| formula | space group | functional | modulus of elasticity in shear [GPa] | E-modulus [GPa] | Poisson's ratio (μ) | density [g/cm^3] | K [GPa] | universal anisotropy index A^U | experiment |
|---|---|---|---|---|---|---|---|---|---|
| CdEr2S4 spinel | - | r2SCAN | 25.2 | 67.7 | 0.34 | 5.51 | 70.7 | 0.50 | density = 5.41 g/cm³ (spinel, experimental) |
| cubic Fe4WNb | F-43m | r2SCAN | 113 | 287 | 0.27 | 10.5 | 204 | 0.03 | - |